DFT results

| Crystal | Symmetry | Theory | Result |
|---|---|---|---|
| Li2NbO6Ta | R3 | GGA-PBEsol | cell volume (hexagonal axes) 315.3 Å³; number of formula units Z 3 |
| β-uranium trioxide | - | r²SCAN | cell volume 614.8 Å³; number of atoms in the cell 40; volume per atom 15.37 Å³ |
| Ge4O14Pb3SnZn | C2 | r²SCAN | cell volume 652.7 Å³; number of formula units Z 2 |
| NiAs-type aluminum phosphide | - | HSE | cell volume (Z = 2) 63.56 Å³ |
| tungsten trioxide | P4/nmm | LDA | cell volume 107.6 Å³; number of atoms in the cell 8; volume per atom 13.45 Å³ |
| ordered Al0.625Ga0.375N | C222 | GGA-PBEsol | cell volume 279.0 Å³; number of atoms in the cell 32 |
| Cd2Mg2SSe2Te | P1 | r²SCAN | cell volume 225.2 Å³; number of formula units Z 1; volume per atom 28.15 Å³ |
| ClCrLaO4 | C2/m | r2SCAN+U | cell volume 508.5 Å³; number of formula units Z 4 |
| La4RuCu3 | Pmm2 | r²SCAN | cell volume 197.5 Å³; number of atoms in the cell 8 |
| FRbSTl2 | P21/m | r2SCAN+rVV10 | cell volume (10 atoms) 274.7 Å³; volume per atom 27.47 Å³ |
| Fe4Mo3NbTi4 | P2/m | r²SCAN | cell volume (Z = 1) 175.1 Å³ |
| strontium metavanadate | C2/m | GGA-PBEsol | cell volume 295.1 Å³; number of formula units Z 2; volume per atom 16.39 Å³ |
| lithium orthovanadate | I-42m | GGA-PBEsol | cell volume 168.0 Å³; number of atoms in the cell 16 |
| W2NI8 | P-1 | r2SCAN+U+rVV10 | cell volume 377.6 Å³; number of atoms in the cell 11 |
| MoP | I41md | r²SCAN | cell volume (Z = 4) 115.6 Å³ |
| Ba4Cd4Ge3Si | I4mm | r2SCAN+SOC | cell volume (24 atoms) 694.7 Å³ |
| Tl2GeO3 | C2/c | HSEsol | cell volume (Z = 12) 1372 Å³ |
| shandite-type Ni3Sn2S2 | R-3m | vdW-DF2 | cell volume (hexagonal axes, Z = 3) 417.5 Å³ |
| AgTaWO6 | R3 | r²SCAN | cell volume (hexagonal axes) 348.0 Å³; number of formula units Z 3; volume per atom 12.89 Å³ |
| Ac3CsK2Te6 | C2/m | GGA-PBEsol | cell volume 1003 Å³; number of atoms in the cell 24; volume per atom 41.80 Å³ |
| mercurous iodide | I4/mmm | r2SCAN+D3(BJ) | cell volume 322.3 Å³; number of atoms in the cell 8; volume per atom 40.29 Å³ |
| PtSb2Si | C2/c | r2SCAN+rVV10 | cell volume 3520 Å³; number of formula units Z 40 |
| delta-titanium hydride | - | PW91 | cell volume (12 atoms) 86.39 Å³; volume per atom 7.199 Å³ |
| CuInSe4Sn | I-4 | r2SCAN+rVV10 | cell volume 368.8 Å³; number of atoms in the cell 14 |